Simulation summary

crystal; symmetry; functional; total spin moment per formula unit [μB]
TlSbS2; C2/c; PBE; 0.00